Computed values

Formula  Symmetry  Case  Theory  Result
Nd4Na5Si4O16F  I-4  -  r²SCAN+rVV10  density 4.65 g/cm³; energy above competing phases -1 meV/atom
La2FePd3As4  P-4m2  -  r²SCAN  states at the Fermi level per eV per atom of its element (La 5d) 0.60; states at the Fermi level per eV per atom of its element (La 4f) 0.11; states at the Fermi level per eV per atom of its element (Fe 3d) 1.65; states at the Fermi level per eV per atom of its element (Pd 4d) 0.17; states at the Fermi level per eV per atom of its element (As 4s) 0.024; states at the Fermi level per eV per atom of its element (As 4p) 0.22
InCaF5  Immm  -  r²SCAN  field gradient Vzz (Ca) 5.64 ×10²¹ V/m²; field gradient's asymmetry (Ca) 0.84; quadrupole coupling size (Ca) 5.57 MHz; highest NQR line (Ca) 1.10 MHz; field gradient Vzz (In) -4.18 ×10²¹ V/m²; field gradient's asymmetry (In) 0.37
C16H12BrN  C2  -  r²SCAN+rVV10  energy above hull 270 meV/atom; cohesive energy 5.19 eV/atom; density 1.60 g/cm³
La4IrSn8  Pmm2  -  r²SCAN  plasma frequency 3.08 eV; rms Fermi velocity 4.56 ×10⁵ m/s; resistivity times mean free path 25.2 ×10⁻¹⁶ Ω m²; lowest plasma frequency 1.38 eV; highest plasma frequency 3.86 eV; resistivity times mean free path along best axis 16.3 ×10⁻¹⁶ Ω m²
α-YPS  P-1  Cu interstitial  r²SCAN, against HSE06's band edges  defect's donor level, below the conduction-band bottom 1.69 eV; defect's deepest level, from the nearer band edge 2.49 eV; defect's acceptor level, above the valence-band top 4.85 eV
C4H16In2N2S7Sb2  C2/c  -  r²SCAN+rVV10  electrons per atom (filled shells, C 2p) 3.1; band centre from the valence band top (filled shells, C 2p) -5.72 eV; electrons per atom (filled shells, S 3p) 4.7; band centre from the valence band top (filled shells, S 3p) -1.68 eV
HgCe3K3Se8  C2/m  -  r²SCAN+rVV10  electrons per atom (filled shells, K 3p) 6.0; band centre from the Fermi level (filled shells, K 3p) -13.79 eV; electrons per atom (filled shells, Ce 5d) 2.0; electrons per atom (filled shells, Ce 4f) 1.1; band centre from the Fermi level (filled shells, Ce 4f) -0.86 eV; electrons per atom (filled shells, Hg 5d) 9.9
ZrFe2O4  I-4  -  r²SCAN  lead of the best altermagnetic order over the best other -37.0 meV per magnetic atom
CaPdPtGa2  I-4m2  on the lattice of CaPdCuGa2  r²SCAN-L  density of states within about 0.2 eV of the Fermi level 0.494 states/eV per atom
Ni2Pd3O8  C2/m  -  r²SCAN+U  bulk over shear modulus 2.37; longitudinal sound speed 5.90 km/s; transverse sound speed 3.06 km/s; mean sound speed 3.43 km/s; Debye temperature 460 K; minimum lattice thermal conductivity 1.4 W/(m K)
Ag3NaK4O4  I-42m  -  WC  mean electron effective mass 0.25 electron masses